{"formula": "TaHf₃C₄", "sg": "Pm3̄m, No. 221", "xc": "WC", "conventional cell volume [Å³]": 95.45, "number of atoms in the cell": 8}
{"formula": "MgTi5", "sg": "P-6m2", "xc": "MS-PBEl", "conventional cell volume (6 atoms) [Å³]": 109.0}
{"formula": "Sc₂HfPt₅", "sg": "P4/mmm, No. 123", "xc": "DFT-PBE", "unit-cell volume (Z = 1) [Å³]": 136.4}
{"formula": "Y₃PtAg₂", "sg": "P3̄m1, No. 164", "xc": "DFT-r2SCAN", "unit cell volume [Å³]": 136.4, "number of atoms in the cell": 6, "volume per atom [Å³]": 22.73}
{"formula": "Li₁₀Zn₃Ge₄O₁₆", "sg": "P1, No. 1", "xc": "DFT-r2SCAN", "cell volume V [Å³]": 352.8, "number of atoms in the cell": 33}
{"formula": "PdAsS", "sg": "P213", "xc": "DFT-r2SCAN", "cell volume V [Å³]": 215.2, "number of formula units Z": 4, "volume per atom [Å³]": 17.93}
{"formula": "FeGaAs2O8", "sg": "P2/m", "xc": "r2SCAN+U", "unit cell volume (Z = 1) [Å³]": 116.4}
{"formula": "SrMg₄SiSb₂", "sg": "R3̄m, No. 166", "xc": "DFT-r2SCAN", "conventional cell volume (hexagonal axes) [Å³]": 644.9, "number of formula units Z": 3}
{"formula": "Mg₂PdBi₂", "sg": "Ibam, No. 72", "xc": "DFT-r2SCAN", "cell volume V [Å³]": 483.2, "number of atoms in the cell": 20}
{"formula": "A15 Nb₃Sb", "xc": "DFT-PBE", "cell volume V [Å³]": 147.6, "number of formula units Z": 2}
{"formula": "TbMoO₄Cl", "sg": "C2/m, No. 12", "xc": "DFT-r2SCAN", "unit cell volume [Å³]": 486.9, "number of atoms in the cell": 28}
{"formula": "ordered Sc₀.₂Ga₀.₈N", "sg": "Cmc2₁, No. 36", "xc": "DFT-r2SCAN", "unit-cell volume [Å³]": 476.8, "number of atoms in the cell": 40, "volume per atom [Å³]": 11.92}